DFT results

Q: What does r2SCAN with spin–orbit coupling give for RbS3 (P-1)?
A: The valence spin splitting is 0.00 meV, the valence spin splitting coefficient α is 0.00 eV Å, the conduction spin splitting is 0.00 meV and the conduction spin splitting coefficient α is 0.00 eV Å.

Task: estimate the DFT (r2SCAN) result for Hf6ON2 (P-31m).
Answer: wavelength (dip in reflectance) 700 nm and reflectance (dip in reflectance) 36 %